{"formula": "Al17O21N3", "sg": "P1", "xc": "r2SCAN meta-GGA", "44 component of the elastic stiffness tensor in Voigt notation [GPa]": 176, "55 component of the elastic stiffness tensor in Voigt notation [GPa]": 84.5, "66 component of the elastic stiffness tensor in Voigt notation [GPa]": 186, "14 component of the elastic stiffness tensor in Voigt notation [GPa]": 3.1, "15 component of the elastic stiffness tensor in Voigt notation [GPa]": 3.9, "16 component of the elastic stiffness tensor in Voigt notation [GPa]": -0.2}